* Bi2Se2IBr (Pm): r2SCAN+D4 (remark: doubtful: it includes the strain energy of another functional's geometry) mixing energy relative to BiSeI and BiSeBr in the P21/m structure 0.471 meV per atom